Computed values

We ran r²SCAN on SrFeN3 (Cmcm) and found that its field gradient Vzz (Sr) is 3.76 ×10²¹ V/m², its field gradient's asymmetry (Sr) is 0.69, its quadrupole coupling size (Sr) is 27.7 MHz, its highest NQR line (Sr) is 4.43 MHz, its field gradient Vzz (Fe) is -3.81 ×10²¹ V/m² and its field gradient's asymmetry (Fe) is 0.14.